Computed values

Q: What does r²SCAN give for C49 HfGe2 (temp. 300 K) (remark: metallic, and in good metals electrons carry most of the heat; the lattice part leaves out scattering by electrons, so may be too high)?
A: The κe (Wiedemann–Franz, 300 K) is 28 W/(m·K), the phonon thermal conductivity is 12 W/(m·K), the phonon thermal conductivity of the isotopically pure crystal is 13 W/(m·K), the lattice thermal conductivity κL for 100 nm grains is 8.4 W/(m·K), the lattice thermal diffusivity (D_lat) is 5.5 mm²/s, the CV/V is 2.21 MJ/(m³ K) and the heat-capacity-weighted anharmonic phonon linewidth as a percentage of frequency is 0.71.

Task: estimate the r²SCAN result for Sc3Ge2 (P4/mbm) (remark: metallic, and in good metals electrons carry most of the heat).
Answer: κe (Wiedemann–Franz, 300 K) 11 W/(m·K), Pugh's ductility index (B/G) 1.60, longitudinal speed of sound 6.02 km/s, shear-wave speed cs 3.52 km/s, average sound speed v_avg 3.90 km/s, θ_Debye 428 K and minimum lattice thermal conductivity 0.99 W/(m·K)

Task: estimate the r²SCAN result for Y4AsS3 (I4/mmm) (remark: metallic, and in good metals electrons carry most of the heat).
Answer: κe (Wiedemann–Franz, 300 K) 34 W/(m·K), Pugh's ductility index (B/G) 1.72, longitudinal speed of sound 5.79 km/s, shear-wave speed cs 3.31 km/s, average sound speed v_avg 3.68 km/s, θ_Debye 391 K and minimum lattice thermal conductivity 0.88 W/(m·K)

Q: What does r²SCAN give for C54-TiSi2 (temp. 300 K) (remark: metallic, and in good metals electrons carry most of the heat; the lattice part leaves out scattering by electrons, so may be too high)?
A: The κe (Wiedemann–Franz, 300 K) is 66 W/(m·K), the a-axis lattice thermal conductivity is 29 W/(m·K), the lattice thermal conductivity along [010] is 25 W/(m·K) and the κL along c is 39 W/(m·K).
As measured, it has a thermal conductivity of 0.46 W/(cm K) (orthorhombic) and a thermal conductivity of 46.4 W/(m K) (293 K).

Q: What does r²SCAN give for WCo7 intermetallic (P-6m2) (temp. 300 K) (remark: metallic, and in good metals electrons carry most of the heat; the lattice part leaves out scattering by electrons, so may be too high)?
A: The electronic thermal conductivity at room temperature from the Wiedemann–Franz law (PBEsol) is 27 W/(m·K), the phonon thermal conductivity is 8.5 W/(m·K), the phonon thermal conductivity of the isotopically pure crystal is 8.5 W/(m·K), the lattice thermal conductivity κL for 100 nm grains is 6.4 W/(m·K), the lattice thermal diffusivity (D_lat) is 2.5 mm²/s, the CV/V is 3.45 MJ/(m³ K) and the heat-capacity-weighted anharmonic phonon linewidth as a percentage of frequency is 0.90.

Task: estimate the r²SCAN result for Sc10Ge3Si3 (P-62m) (remark: metallic, and in good metals electrons carry most of the heat).
Answer: κe (Wiedemann–Franz, 300 K) 8.0 W/(m·K), Pugh's ductility index (B/G) 1.22, longitudinal speed of sound 6.99 km/s, shear-wave speed cs 4.37 km/s, average sound speed v_avg 4.82 km/s, θ_Debye 529 K and minimum lattice thermal conductivity 1.2 W/(m·K)

Q: What does r²SCAN give for the lanthanum magnesium indium nitride La2MgInN (P4/mmm) (remark: metallic, and in good metals electrons carry most of the heat)?
A: The electronic thermal conductivity at room temperature from the Wiedemann–Franz law (PBEsol) is 16 W/(m·K), the Pugh's ductility index (B/G) is 1.58, the longitudinal speed of sound is 4.69 km/s, the shear-wave speed cs is 2.75 km/s, the average sound speed v_avg is 3.05 km/s, the θ_Debye is 314 K and the minimum lattice thermal conductivity is 0.68 W/(m·K).

Task: estimate the r²SCAN result for the nickel tin antimonide Ni2SnSb (P-6m2) (remark: metallic, and in good metals electrons carry most of the heat).
Answer: κe (Wiedemann–Franz, 300 K) 94 W/(m·K), Pugh's ductility index (B/G) 2.15, longitudinal speed of sound 4.87 km/s, shear-wave speed cs 2.61 km/s, average sound speed v_avg 2.92 km/s, θ_Debye 338 K and minimum lattice thermal conductivity 0.85 W/(m·K)